Computed values

SrV₆O₁₁ (space group Cc) | r2SCAN+U | elastic tensor component C44: 85.7 GPa | elastic tensor component C55: 97.2 GPa | elastic tensor component C66: 64.8 GPa | elastic tensor component C15: -3.5 GPa | elastic tensor component C25: -3.3 GPa | elastic tensor component C35: 1.1 GPa
Si-Al-Ca-O glass (cation ratio Si:Al:Ca = 49:34:17) | r2SCAN+rVV10 (remark: a learned potential made the glass) | average Born effective charge of Al: 2.66 e | average Born effective charge of Ca: 2.35 e | average Born effective charge of O: -1.71 e | average Born effective charge of Si: 3.13 e
Sr₂Rh₃Ga (space group R-3m) | r2SCAN | N(EF): 0.40 per eV per atom
Mn₇Ge (space group Fm-3m) | MS2 | total magnetic moment per atom: 3.2 Bohr magnetons per atom
Ca₃Au₃Al₈ (space group C2/m) | r2SCAN | enthalpy of formation: -0.5 eV/atom
Ga₂Te₃ (digallium tritelluride) (space group Cc), F substituting for Te, Wyckoff site 4a, (x, y, z) = (0.13, 0.42, 0.36), atomic chemical potentials minimizing the defect formation energy | r2SCAN+rVV10 with HSE06 band edges | ΔEf(q = +1) with the Fermi energy at the VBM: 0.84 eV | ΔEf(q = 0) with the Fermi energy at the VBM: 1.52 eV | ΔEf(q = -1) with the Fermi energy at the VBM: 1.99 eV
RuIr₆Ni (space group P4/mmm), neutral vacancy on the Ir sublattice (next to 8 Ir and 4 Ni), simulation box of 32 atoms | r2SCAN | average outward breathing displacement of the defect's nearest neighbours: -0.016 Å | largest displacement of a host atom: 0.025 Å
Al₅As₄Bi (space group I-4) | r2SCAN+D3(BJ) | enthalpy of formation: -0.5 eV/atom
MnSi2 (space group C2/m) | r2SCAN | mass density: 5.21 g/cm^3 | formation energy ΔEcp relative to the most competing phases: 9 meV/atom | cohesive energy: 4.42 eV/atom [expt.: MnSi2 (phase not stated): density 5.24 g/cm³ (286 K)]
CoPt₃ (space group C2/m) | r2SCAN | unscreened plasma energy of the conduction electrons: 5.96 eV | minimum unscreened ħω_p over polarizations: 4.88 eV | localised surface plasmon Q factor (−ε1/ε2) for 633 nm light: 0.66 | percentage of solar radiation absorbed by an opaque slab: 27 % | light transmittance τv of a 10 nm layer: 18 % | width of the energy range where the principal components of Re ε differ in sign: 0.00 eV
Sr₂Rh₂O₇ (space group Fd-3m) | HSE06 | calculated band gap: 0.0 eV
Li₂S₂O₆·2H₂O (space group Pnma) | r2SCAN+rVV10 | mean net atomic charge of Li from Bader analysis: 0.92 e | mean net atomic charge of H from Bader analysis: 0.63 e | mean net atomic charge of S from Bader analysis: 3.31 e | mean net atomic charge of O from Bader analysis: -1.37 e
Zr₅Bi₄ (space group I4/m) | r2SCAN+rVV10 | plasma frequency ωp: 2.47 eV | root-mean-square Fermi velocity: 2.86 ×10⁵ m/s | ρλ: 24.6 ×10⁻¹⁶ Ω m² | ωp,min: 2.20 eV | maximum plasma energy ħω_p: 2.95 eV | ρλ product along the best axis: 16.8 ×10⁻¹⁶ Ω m²
PdAuZn₁₀ (space group C2/m) | vdW-DF-cx | DOS near EF (about ±0.4 eV): 0.235 states/eV per atom
YSc₅Al₄ (space group P4/mmm) | r2SCAN | calculated band gap: 0.0 eV
SrMg₂Al₂N₄ (space group P4/m) | DD-r2SCANH with spin-orbit coupling | calculated band gap: 4.4 eV
La₂Si₃ (space group Cmcm) | r2SCAN | plasma frequency ωp: 3.07 eV | root-mean-square Fermi velocity: 3.86 ×10⁵ m/s | ρλ: 23.0 ×10⁻¹⁶ Ω m² | ωp,min: 2.17 eV | maximum plasma energy ħω_p: 3.98 eV | ρλ product along the best axis: 15.0 ×10⁻¹⁶ Ω m²
NaV₃O₇ (space group C2) | r2SCAN+U | total magnetic moment per atom: 0.2 Bohr magnetons per atom
HfVF₆ (space group Fm-3m), (100) slab, outermost layer half a plane of F, subsurface HfVF₄, 2 F and HfVF₄ | r2SCAN+U | outward relaxation of surface F atoms relative to the slab center: -0.01 Å
LaHS₂ (space group P2₁/m) | SevenNet-0 (machine-learned potential) | cell volume per atom: 22 A^3/atom
BaPd₄Ag₈ (space group I4/mmm) | r2SCAN | maximum ρλ over the transport axes: 17.3 ×10⁻¹⁶ Ω m²
AlSb (aluminum antimonide), (100) slab | r2SCAN | surface energy γ: 0.9 J/m^2
Ba2PdAuP2 (space group P-6m2), at 6 GPa | PBEsol | softest optical mode frequency at q = 0 (negative if unstable): 72.67 cm^-1
SnCd₃Se₂Te₂ (space group R3m) | r2SCAN | DOS near EF (about ±0.2 eV): 0.134 states/eV per atom